{"compound": "Sr2IrO3", "space_group": "No. 71", "method": "SevenNet-0 (machine-learned potential)", "bulk elastic modulus [GPa]": 98}
{"compound": "trigonal HfS2 (0001) on monoclinic Ba2Bi2O5 (100)", "method": "r²SCAN+rVV10 with HSE06 band edges", "valence band offset of HfS2 with respect to Ba2Bi2O5 [eV]": 0.760, "conduction band offset of HfS2 with respect to Ba2Bi2O5 [eV]": -0.123}